First-principles data

Within PBEsol+DMFT, L12 Co3Ta is found to have a largest lasting moment of a d shell in the paramagnet of 0.201 μB, a largest instantaneous moment of a d shell of 1.439 μB and a mass enhancement of the quasiparticles of 1.469.

Within r2SCAN+U+rVV10, sodium thallium manganese iodide (NaTlMn2I8) (P-3) is found to have a mean Bader basin volume (Na) of 9.7 Å³, a mean Bader basin volume (Tl) of 38.7 Å³, a mean Bader basin volume (Mn) of 15.5 Å³ and a mean Bader basin volume (I) of 48.8 Å³.